{"formula": "Pd3Te2", "sg": "R32", "xc": "r²SCAN", "color coordinate L*": 81, "a* value": -6, "CIE 1976 b* coordinate": 8, "C* value in CIELAB color space": 10}
{"formula": "Ba6Rh5O15", "sg": "R32", "xc": "r²SCAN", "d(log moment)/d(log volume)": 10.7, "hydrostatic bulk modulus [GPa]": 90.4}
{"formula": "Sr3CuNb2O9", "sg": "C2/m, monoclinic", "xc": "r2SCAN+U", "mean Cu spin moment together with the spin it induces in its surroundings [Bohr magnetons]": 1}
{"formula": "BaBi2Nb2O9", "sg": "I4/mmm", "xc": "r²SCAN", "distance to the convex hull [meV per atom]": 21, "cohesive energy E_c [eV atom⁻¹]": 5.67, "density [g/cm3]": 7.67, "formation enthalpy with spin-orbit coupling [eV atom⁻¹]": -2.383}
{"formula": "Ba4Bi3", "sg": "I-43d, cubic", "xc": "r²SCAN", "electron-phonon coupling strength": 0.43, "percentage of the electron-phonon coupling constant λ from the three lowest branches [%]": 17, "SC transition temperature (Tc) [K]": 0.19, "superconducting Tc from anisotropic theory [K]": 0.20, "McMillan T_c [K]": 0.22, "Allen–Dynes T_c [K]": 0.22}
{"formula": "Sr2Pt3Sn4Ge", "sg": "P-4m2, tetragonal", "xc": "r²SCAN", "width of the photon-energy range with hyperbolic dispersion [eV]": 0.00, "mean interband ε″ (800–2500 nm)": 43}
{"formula": "BaPu4S8", "sg": "C2/m, monoclinic", "xc": "r2SCAN+rVV10", "distance between the nearest plutonium and sulfur atoms [Å]": 2.69, "distance between the nearest barium and sulfur atoms [Å]": 3.18}
{"formula": "Mn2TiS6", "sg": "P-3m1, trigonal", "xc": "r2SCAN+rVV10", "distance to the convex hull [meV per atom]": 1, "cohesive energy E_c [eV atom⁻¹]": 4.40, "density [g/cm3]": 3.47}
{"formula": "Sr2CrTaO6", "sg": "P4/mcc, tetragonal", "xc": "PBEsol", "remark": "not the ground state", "largest single-site spin moment (m_max) [Bohr magnetons]": 2.640, "median photon energy hν for optical transitions [eV]": 6.088, "ΔE relative to the I4/m configuration [meV per atom]": 35.60}
{"formula": "SrBPO5", "sg": "P3121", "case": "(10-10) surface, ending in O (out of SrPO) over O, SrP (out of SrPO) and O", "xc": "r²SCAN", "surface energy [J/m^2]": 0.69}
{"formula": "HfZr2N3", "sg": "P-3m1, trigonal", "xc": "r²SCAN", "equilibrium crystal shape (ECS) elongation": 1, "ECS flatness": 1, "area fraction of the dominant facet family in the Wulff shape [%]": 95.8, "average surface energy of the equilibrium crystal shape [J/m^2]": 1.62, "5 nm particle formation energy [eV atom⁻¹]": -1.748, "sphericity (Wulff construction)": 0.81}
{"formula": "PdCu5Zn2", "sg": "Pbam, orthorhombic", "xc": "r²SCAN", "main component V_zz of the EFG tensor at Pd [×10²¹ V/m²]": -4.38, "EFG asymmetry parameter η at the Pd site": 0.37, "unsigned quadrupole coupling constant (QCC) of Pd [MHz]": 69.8, "highest pure quadrupole resonance frequency of palladium [MHz]": 20.4, "main component V_zz of the EFG tensor at Zn [×10²¹ V/m²]": 1.48, "EFG asymmetry parameter η at the Zn site": 0.08}
{"formula": "IrZn4", "sg": "Im-3m", "xc": "r²SCAN", "real part of the relative permittivity at 633 nm": 7.4, "imaginary permittivity ε″ at 633 nm": 12}
{"formula": "IrAgS4", "sg": "P2/m, monoclinic", "xc": "r2SCAN+D3(BJ)-ATM+SOC", "remark": "doubtful: the gap is so narrow that the bands may be crossed or inverted", "calculated bandgap energy [eV]": 0.12}
{"formula": "TaNbPd3", "sg": "P4mm", "xc": "PET-OMat-S (machine-learned potential)", "Hill shear modulus [GPa]": 38.98, "Young's modulus (Voigt–Reuss–Hill average) [GPa]": 109.4, "C11 [GPa]": 219.7, "C12 [GPa]": 217.9, "C13 [GPa]": 131.7, "C33 [GPa]": 294.1}
{"formula": "perovskite iron(II) titanate", "sg": "Pnma, orthorhombic", "lab value": "FeTiO3 (ilmenite, R-3): ordered moment = 4 μB (for Fe)", "xc": "r2SCAN+U", "max. atomic-sphere spin moment m_s [Bohr magnetons]": 3.42, "E(best non-AM order) − E(best AM order) [meV per magnetic atom]": -5.7}
{"formula": "tetragonal WSi2 (001) on top of tetragonal RuO2 (110)", "xc": "r2SCAN+rVV10", "ideal work of separation [J/m^2]": 3.78, "shortest interatomic distance across the interface [Å]": 1.62, "work function difference (WSi2 minus RuO2) [eV]": -0.82}
{"formula": "Tl2PaPu2S6", "sg": "C2/m, monoclinic", "xc": "r2SCAN+rVV10", "m_e* (DOS) [m_0]": 16, "electron effective density of states (Nc) at room temperature [cm^-3]": 1.6e+21, "energy of the next same-spin conduction band above the lowest conduction band [eV]": 0.02, "valence band DOS mass [m_0]": 16, "N_v at room temperature [cm^-3]": 1.6e+21, "VB1–VB2 splitting in the spin channel of the VBM [eV]": 0.63}
{"formula": "SnMo6S8 Chevrel phase", "xc": "r²SCAN", "DOS at E_F [per eV per atom]": 0.70}
{"formula": "VMn5Ga2", "sg": "I4/mmm", "xc": "r2SCAN + SOC", "magnetocrystalline anisotropy constant [MJ/m³]": 0.34, "magnetic anisotropy energy (MAE) [meV per magnetic atom]": 0.041, "magnetic hardness parameter √(K/(μ₀M_s²))": 0.80, "theoretical maximum energy product [kJ/m³]": 132, "net spin magnetization [T]": 0.81}
{"formula": "SrBiF5", "sg": "Pbcm, orthorhombic", "xc": "r²SCAN", "conduction-band effective mass along b [m_0]": 0.68, "electron effective mass along [100] [m_0]": 0.90, "electron effective mass along [001] [m_0]": 1.2}
{"formula": "wolframite-type MgMoO4", "sg": "P2/c", "xc": "r²SCAN", "remark": "elastically unstable", "density [g/cm3]": 4.69}
{"formula": "Ca7SnN6", "sg": "Ibam, orthorhombic", "xc": "HSE06", "calculated smallest valence-to-conduction band separation at the same k-point [eV]": 2.20, "calculated band gap including spin-orbit coupling [eV]": 2.09, "calculated E_g^dir (with SOC) [eV]": 2.20}
{"formula": "Ag2ZnGa2S5", "sg": "Cm, monoclinic", "case": "biaxial ε_∥ = -1.5%, (001) plane", "xc": "HSE06", "calculated bandgap energy [eV]": 1.74}